First-principles data

Formula	Space group	Theory	Result
Li3Au3Sn2	R3m	r2SCAN	unit cell volume (hexagonal axes, Z = 3) 429.8 Å³
Br7Pb3	C2/m, No. 12	r2SCAN+rVV10	cell volume V (Z = 4) 1268 Å³